Calculated properties

P3221 SiO2(10-10)/R-3c NdAlO3(10-14) junction; r2SCAN+rVV10; shortest interatomic distance across the interface 1.59 angstrom
P42/nmc ZrO2(001)/P-43m Cu3TaSe4(100) junction; r2SCAN+rVV10; shortest interatomic distance across the interface 2.08 angstrom
Pm-3m TbMg(110)/Pm-3m LaAlO3(110) junction; r2SCAN+rVV10; shortest interatomic distance across the interface 2.11 angstrom; interfacial dipole energy 0.84 eV
Pm-3m YAg(110)/P21/c As2Se3(010) junction; r2SCAN+rVV10; shortest interatomic distance across the interface 2.53 angstrom; interfacial dipole energy -1.59 eV
P41212 Ti5Si4(001)/Pm-3m BaSnO3(100) junction; r2SCAN+rVV10; shortest interatomic distance across the interface 1.68 angstrom; interfacial dipole energy 0.327 eV
Fm-3m Cu(100) on Cmc21 Y3GaO6(110); r2SCAN+rVV10; shortest interatomic distance across the interface 2.10 angstrom; interfacial dipole energy 1.69 eV
I41md NbAs(001)/P42/mnm TaO2(100) junction; r2SCAN+rVV10; shortest interatomic distance across the interface 2.08 angstrom
I4/mcm Mo5Si3(100)/P42/mmc PtS(101) junction; r2SCAN+rVV10; shortest interatomic distance across the interface 2.32 angstrom; interfacial dipole energy -0.91 eV
Cmcm V2B3(111) on I4/mmm Ba2ZrS4(101); r2SCAN+rVV10; shortest interatomic distance across the interface 1.91 angstrom; interfacial dipole energy 1.64 eV
R-3 Ba2BiSbO6(01-12)/I-42m Cu2CdGeTe4(001) junction; r2SCAN+rVV10; shortest interatomic distance across the interface 1.90 angstrom
P63/mcm Sc5Si3(0001) on P-3m1 CaI2(0001); r2SCAN+rVV10; shortest interatomic distance across the interface 3.19 angstrom; interfacial dipole energy -0.516 eV
P-3m1 SiTe2(10-10)/Fm-3m LiH(100) junction; r2SCAN+rVV10; shortest interatomic distance across the interface 3.18 angstrom; interfacial dipole energy 0.108 eV